1. NiFe2I6Br2 [P-3]: r2SCAN+U+rVV10 ⟨q_Bader⟩(Ni) 0.78 e, ⟨q_Bader⟩(Fe) 1.21 e, ⟨q_Bader⟩(I) -0.38 e, ⟨q_Bader⟩(Br) -0.47 e
2. TiNbGe2As2 [P4mm, tetragonal]: r²SCAN ⟨q_Bader⟩(Ti) 1.42 e, ⟨q_Bader⟩(Nb) 1.23 e, ⟨q_Bader⟩(Ge) -0.47 e, ⟨q_Bader⟩(As) -0.86 e
3. Hf4Cr4Si7 [I4/mmm, tetragonal]: r²SCAN ⟨q_Bader⟩(Hf) 1.45 e, ⟨q_Bader⟩(Cr) 0.38 e, ⟨q_Bader⟩(Si) -1.05 e
4. Pt2Cu3Zn [P2_1/m, monoclinic]: r²SCAN ⟨q_Bader⟩(Pt) -0.65 e, ⟨q_Bader⟩(Cu) 0.25 e, ⟨q_Bader⟩(Zn) 0.56 e
5. Na2CuSiS4 [I-4, tetragonal]: r²SCAN ⟨q_Bader⟩(Na) 0.87 e, ⟨q_Bader⟩(Cu) 0.70 e, ⟨q_Bader⟩(Si) 2.68 e, ⟨q_Bader⟩(S) -1.28 e
6. Ni14RuGa [Amm2, orthorhombic]: r²SCAN ⟨q_Bader⟩(Ni) -0.01 e, ⟨q_Bader⟩(Ru) -0.24 e, ⟨q_Bader⟩(Ga) 0.44 e
7. Nb4Zn2C [Fd-3m, cubic]: r²SCAN ⟨q_Bader⟩(Nb) 0.86 e, ⟨q_Bader⟩(Zn) -0.76 e, ⟨q_Bader⟩(C) -1.92 e
8. MgScNpO6 [P-31c, trigonal]: r²SCAN ⟨q_Bader⟩(Mg) 1.76 e, ⟨q_Bader⟩(Sc) 2.18 e, ⟨q_Bader⟩(Np) 2.92 e, ⟨q_Bader⟩(O) -1.14 e